[r²SCAN] ScCu5Sn2 in P4/mmm: electrons per atom (filled shells, Sc 3d) = 2.1, band centre from the Fermi level (filled shells, Sc 3d) = -2.19 eV, electrons per atom (filled shells, Cu 3d) = 9.8, band centre from the Fermi level (filled shells, Cu 3d) = -3.39 eV, electrons per atom (filled shells, Sn 5s) = 1.5, band centre from the Fermi level (filled shells, Sn 5s) = -8.40 eV